LuRh2(100) covered by Bi2Ru2O7(100) by r2SCAN+rVV10 → shortest film–substrate distance 2.06 Å